Computed values

When Mg16Ge10Si6AsN31 (P1) is calculated with r²SCAN, the unit cell volume is 739.8 Å³, the number of atoms in the cell is 64 and the volume per atom is 11.56 Å³.
We ran r²SCAN on cesium hexachloroantimonate(V) (R-3m, rhombohedral) and found that its unit cell volume (hexagonal axes, Z = 3) is 795.9 Å³ and its volume per atom is 33.16 Å³.
We ran r2SCAN+rVV10 on TaPd2Se4 (Pnma, orthorhombic) and found that its unit cell volume (Z = 8) is 1172 Å³.
When dolomite-type CaSn(BO3)2 is calculated with r²SCAN, the unit cell volume (hexagonal axes) is 330.3 Å³ and the number of formula units Z is 3.
We ran r2SCAN+rVV10 on Cs2CaSnCl6 (Fm-3m) and found that its unit cell volume (Z = 4) is 1302 Å³ and its volume per atom is 32.55 Å³.
When CsLaRu4P4 (P4/mmm, tetragonal) is calculated with PBE, the unit cell volume (10 atoms) is 206.3 Å³.
When Sc3InO6 (R-3) is calculated with r2SCAN+rVV10, the unit cell volume (hexagonal axes) is 731.4 Å³ and the number of atoms in the cell is 60.
We ran HSE06+D3 on C26H22O2N6S16 (P-1, triclinic) and found that its unit cell volume is 948.2 Å³ and its number of formula units Z is 1.
When EuCd2As2 (P-3m1) is calculated with SevenNet-l3i5 (machine-learned potential), the unit cell volume (5 atoms) is 129.1 Å³.
We ran vdW-DF-cx on YScTl2Se4 (P2/m, monoclinic) and found that its unit cell volume (8 atoms) is 217.8 Å³ and its volume per atom is 27.23 Å³.
We ran PBEsol on gallium(III) phosphide and found that its unit cell volume is 161.0 Å³ and its number of formula units Z is 4.
When TaMoPt2 (Cmmm) is calculated with PBEsol, the unit cell volume (Z = 2) is 123.1 Å³.
When rock-salt cesium chloride is calculated with LAK, the unit cell volume (8 atoms) is 337.5 Å³.
When LaHBrI (P63mc, hexagonal) is calculated with r2SCAN+rVV10, the unit cell volume is 220.9 Å³ and the number of atoms in the cell is 8.
When Ti2MoSn (P4/mmm, tetragonal) is calculated with r2SCAN+rVV10, the unit cell volume is 68.67 Å³ and the number of formula units Z is 1.
When AgHg2InSe2S2 (Cm, monoclinic) is calculated with PBEsol, the unit cell volume is 419.7 Å³ and the number of formula units Z is 2.
We ran r²SCAN on Mn3FeP4 (Pm, monoclinic) and found that its unit cell volume is 96.48 Å³ and its number of formula units Z is 1.
We ran PBE+D3(BJ) on ordered Hg0.5Zn0.5S0.5Te0.5 (P3m1, trigonal) and found that its unit cell volume (4 atoms) is 107.7 Å³ and its volume per atom is 26.91 Å³.
We ran PBEsol on quartz-type BPO4 (P3121) and found that its unit cell volume is 174.4 Å³, its number of atoms in the cell is 18 and its volume per atom is 9.686 Å³.
We ran PET-OMat-S (machine-learned potential) on Rb2ReBr6 (Fm-3m, cubic) (remark: not the ground state) and found that its unit cell volume (36 atoms) is 1270 Å³.
When TaCr8 (I4/mmm, tetragonal) is calculated with PBEsol, the unit cell volume (18 atoms) is 214.1 Å³.
When PdIF (I4mm, tetragonal) is calculated with rev-vdW-DF2, the unit cell volume is 672.2 Å³ and the number of formula units Z is 8.
We ran HSE06 on SrMgGa4 (P6/mmm) and found that its unit cell volume (6 atoms) is 128.8 Å³.
We ran r²SCAN on Mg8Pt2In (C2/m, monoclinic) and found that its unit cell volume (Z = 2) is 467.3 Å³.
When WNbSi4 (P4/nmm, tetragonal) is calculated with HSE06, the unit cell volume is 166.8 Å³, the number of formula units Z is 2 and the volume per atom is 13.90 Å³.
When Ba2(BO3)(NO3) (Pmmn, orthorhombic) is calculated with r²SCAN, the unit cell volume is 269.8 Å³ and the number of atoms in the cell is 20.
When Ag3Bi (Pm-3m, cubic) is calculated with WC, the unit cell volume is 80.00 Å³ and the number of atoms in the cell is 4.
When Be2GeSiP4 (I-4, tetragonal) is calculated with r²SCAN, the unit cell volume is 273.1 Å³ and the number of formula units Z is 2.
We ran vdW-DF3-opt1 on layered LiMoO2 (R-3m, rhombohedral) and found that its unit cell volume (hexagonal axes, 12 atoms) is 106.3 Å³ and its volume per atom is 8.855 Å³.
When SrCu6O4 (Pbcn, orthorhombic) is calculated with r2SCAN+U, the unit cell volume is 651.6 Å³, the number of formula units Z is 4 and the volume per atom is 14.81 Å³.
We ran PBEsol on cobalt(II) selenide (P63/mmc, hexagonal) and found that its unit cell volume is 55.67 Å³, its number of formula units Z is 2 and its volume per atom is 13.92 Å³.
When W2NiOsB2 (Pmn21, orthorhombic) is calculated with r²SCAN, the unit cell volume (12 atoms) is 133.2 Å³.